Task: estimate the r2SCAN+SOC result for alpha-RuP4 [P21/c] (remark: The undoped crystal's own electrons and holes change the coefficient by 10 μV/K or more up to 10¹⁹ per cm³ at 900 K, and the second set's often at heavier doping and lower temperature too. Those values hang on the gap, and on giving electrons and holes the same relaxation time. r2SCAN usually makes a gap too narrow. HSE06 gives these bands a gap of 1.49 eV).
Answer: Seebeck coefficient α at 600 K without doping 105 uV/K and Seebeck coefficient α at 900 K without doping 71 uV/K

Task: estimate the r2SCAN+U result for MnSO4 [Pmn21] (at 600 K).
Answer: median mean free path of heat carriers 6.2 nm, median heat-carrier speed 2.8 km/s and τ_median of heat-conducting phonons 2.1 ps

Q: What does r2SCAN meta-GGA give for Sr2InGa [P21/m]?
A: The net magnetic moment μ is 0.00 μB per atom.

Q: What does r2SCAN meta-GGA give for Zn2GaAl3 [P63/mmc]?
A: The imaginary dielectric function ε_2 (interband only) at 3 eV is 8.2 and the imaginary dielectric function ε_2 (interband only) at 5 eV is 1.3.